Calculated properties

Compound	Symmetry	Method	Result	experimental value
MoNi3	Pmmn	r2SCAN	direction-averaged coefficient of linear thermal expansion (CLTE) at 300 K 8.8 10⁻⁶/K; mean coefficient of linear thermal expansion from 300 to 1000 K 9.4 10⁻⁶/K; full-QHA average linear expansion coefficient α at 300 K 9.2 10⁻⁶/K; electronic component αe of the coefficient of thermal expansion 0.1 10⁻⁶/K; Grüneisen parameter γ at 300 K 1.95; rate of pressure rise with temperature at constant volume at 300 K 6.6 MPa/K	-
Ba4 Hf3 O10	I4/mmm, No. 139	r2SCAN	direction-averaged coefficient of linear thermal expansion (CLTE) at 300 K 7.3 10⁻⁶/K; mean coefficient of linear thermal expansion from 300 to 1000 K 8.2 10⁻⁶/K; full-QHA average linear expansion coefficient α at 300 K 7.7 10⁻⁶/K; Grüneisen parameter γ at 300 K 1.36; rate of pressure rise with temperature at constant volume at 300 K 3.1 MPa/K; relative volume increase due to zero-point motion 0.47 % of volume	-
cubic CrN	-	r2SCAN	direction-averaged coefficient of linear thermal expansion (CLTE) at 300 K 5.8 10⁻⁶/K; mean coefficient of linear thermal expansion from 300 to 1000 K 7.4 10⁻⁶/K; full-QHA average linear expansion coefficient α at 300 K 5.9 10⁻⁶/K; Grüneisen parameter γ at 300 K 1.34; rate of pressure rise with temperature at constant volume at 300 K 4.5 MPa/K; relative volume increase due to zero-point motion 0.76 % of volume	CrN (Fm-3m): linear thermal expansion coefficient = 9.4 10⁻⁶/K (film, arc evaporation PVD coating)
β-Si3N4	P63/m	r2SCAN	direction-averaged coefficient of linear thermal expansion (CLTE) at 300 K 1.1 10⁻⁶/K; mean coefficient of linear thermal expansion from 300 to 1000 K 2.6 10⁻⁶/K; full-QHA average linear expansion coefficient α at 300 K 1.1 10⁻⁶/K; Grüneisen parameter γ at 300 K 0.40; rate of pressure rise with temperature at constant volume at 300 K 0.84 MPa/K; relative volume increase due to zero-point motion 0.70 % of volume	linear thermal expansion coefficient = 3.1 10⁻⁶/K (β, ceramic, mean up to this temperature), Grüneisen parameter = 0.72 (β)
O6 Rh1 Sc1 Sr3	R3̄c, No. 167	r2SCAN	direction-averaged coefficient of linear thermal expansion (CLTE) at 300 K 10.9 10⁻⁶/K; mean coefficient of linear thermal expansion from 300 to 1000 K 12.2 10⁻⁶/K; full-QHA average linear expansion coefficient α at 300 K 11.5 10⁻⁶/K; Grüneisen parameter γ at 300 K 1.59; rate of pressure rise with temperature at constant volume at 300 K 3.9 MPa/K; relative volume increase due to zero-point motion 0.73 % of volume	-
melilite-type Sr₂MnGe₂O₇	-	r²SCAN+U	direction-averaged coefficient of linear thermal expansion (CLTE) at 300 K 12.6 10⁻⁶/K; mean coefficient of linear thermal expansion from 300 to 1000 K 13.8 10⁻⁶/K; full-QHA average linear expansion coefficient α at 300 K 14.1 10⁻⁶/K; Grüneisen parameter γ at 300 K 1.41; rate of pressure rise with temperature at constant volume at 300 K 3.0 MPa/K; relative volume increase due to zero-point motion 0.68 % of volume	-